We ran r2SCAN+U on manganic fluoride in C2/c, No. 15 (300 K) and found that its heat-carrier mean free path (median) is 9.3 nm, its median speed of heat-carrying phonons is 2.5 km s⁻¹ and its κ-weighted median phonon relaxation time is 3.4 ps.
We ran r²SCAN on Y2ScCu6 in P6/mmm, No. 191 and found that its electric field gradient (EFG) Vzz at copper nuclei is 5.82 ×10²¹ V/m², its η of the EFG at Cu is 0.25, its Cu quadrupolar coupling constant CQ (absolute value) is 30.9 MHz and its highest nuclear quadrupole resonance frequency of copper is 15.6 MHz.
When CoNi in P4/nmm, No. 129 is calculated with r²SCAN, the Ni quadrupolar coupling constant CQ (absolute value) is 2.83 MHz and the highest nuclear quadrupole resonance frequency of nickel is 1.41 MHz.
When YAgSeS in P2_1, No. 4 is calculated with r²SCAN, the mean phonon frequency ⟨ω⟩ for Ag atoms is 73 cm^-1, the mean phonon frequency ⟨ω⟩ for Y atoms is 133 cm^-1, the mean phonon frequency ⟨ω⟩ for Se atoms is 141 cm^-1 and the mean phonon frequency ⟨ω⟩ for S atoms is 221 cm^-1.